Simulation summary

crystal  space group  theory  result
ErMnIn3  P4/mmm  DFT-PBE  unit cell volume 337.5 Å³; number of atoms in the cell 15
C3 Ce2 Mo2  C2/m, no. 12  DFT-r2SCAN  unit cell volume 212.5 Å³; number of formula units Z 2; volume per atom 15.18 Å³